At the r2SCAN meta-GGA level, Ba<sub>3</sub>MoS<sub>6</sub> (Cmc2<sub>1</sub>) shows a unit cell volume of 1356 Å³, a number of formula units Z of 4 and a volume per atom of 33.90 Å³.

At the GGA-PBEsol level, ZnO (F-43m) shows a unit cell volume (Z = 4) of 94.27 Å³.

According to PET-MAD-S 1.6 (machine-learned potential), orthorhombic RbLi2F3 (No. 71) has a unit cell volume of 145.7 Å³ and a number of formula units Z of 2.

According to r2SCAN meta-GGA, Mg3Au4Al (I4/mmm) has a unit cell volume (16 atoms) of 273.2 Å³.

At the r²SCAN+rVV10 level, CsNdGeI<sub>6</sub> (P312) shows a unit cell volume (Z = 1) of 435.5 Å³.

According to r2SCAN meta-GGA, ZnGeN2 (R3m) has a unit cell volume (hexagonal axes, Z = 3) of 138.9 Å³.

At the r2SCAN meta-GGA level, SrAl2C2 (P-3m1) shows a unit cell volume (5 atoms) of 70.60 Å³.

At the r2SCAN meta-GGA level, CsLiCoF4 (P4/mmm) shows a unit cell volume of 112.3 Å³, a number of atoms in the cell of 7 and a volume per atom of 16.04 Å³.

At the GGA-PBE level, spinel ZnCr2S4 (Fd-3m) shows a unit cell volume of 1010 Å³ and a number of formula units Z of 8.

At the HSE06 hybrid DFT level, Mg<sub>2</sub>TaN<sub>3</sub> (Cmc2<sub>1</sub>) shows a unit cell volume (24 atoms) of 315.8 Å³.

At the r²SCAN+rVV10 level, Li<sub>2</sub>PdPt (Pnnm) shows a unit cell volume of 107.6 Å³ and a number of atoms in the cell of 8.

According to r2SCAN meta-GGA, Nb<sub>2</sub>AsP (Pc) has a unit cell volume of 133.9 Å³ and a number of formula units Z of 2.